DFT results

According to PBEsol, La2Fe2Ag (Cmmm) (remark: another spin order may be lower) has a magnetic moment per formula unit of 1.53 μB.

At the r²SCAN+rVV10 level, rhombohedral Al2CaAs2 (R-3m) shows a magnetic moment per formula unit of 0.00 μB.

According to PBEsol, Co2PdNi2 (C2/m) (remark: another spin order may be lower) has a total magnetic moment per formula unit of 5.09 μB.

At the r2SCAN level, Li7Nb12O24 (P-1) shows a magnetic moment of 2.30 μB per formula unit.

At the r2SCAN level, Tl3BiAs2 (P3m1) shows a total spin moment of 0.00 μB/formula unit.

According to PBE, tetragonal Co8Ta3Ti (P-4m2) (remark: another spin order may be lower) has a total magnetic moment of 2.41 μB per formula unit.

According to r²SCAN+rVV10, cubic Sc2HgSe4 (Fd-3m) has a total magnetization per formula unit of 0.00 μB.

According to r2SCAN, hexagonal CrCa6N5 (P63/mcm) has a total magnetic moment of 0.00 μB per formula unit.

At the r2SCAN level, SrCaCo2N2 (P4/mmm) shows a magnetic moment per formula unit of 0.00 μB.

According to r²SCAN+rVV10, finnemanite (Pb5As3O9Cl) has a total magnetic moment per formula unit of 0.00 μB.

According to r²SCAN+rVV10, orthorhombic ZnLa2O4 (Cmce) has a net moment of 0.00 μB/formula unit.

At the r2SCAN level, tetragonal Pt2IrMn (P4/mmm) (remark: not the ground state) shows a total spin moment of 3.97 μB/formula unit.

At the HSE06+D3 level, triclinic FeY2S5 (P-1) shows a M_tot of 0.00 μB per formula unit.

At the r2SCAN level, Al2Co2Ni2CuAg (Cmmm) (remark: another spin order may be lower) shows a total spin moment per formula unit of 2.12 μB.

At the r2SCAN level, tetragonal Cu2BaAs2 (I4/mmm) shows a total spin moment of 0.00 μB/formula unit.

At the r²SCAN+rVV10 level, monoclinic Bi3Co (P21/c) shows a net moment of 0.00 μB/formula unit.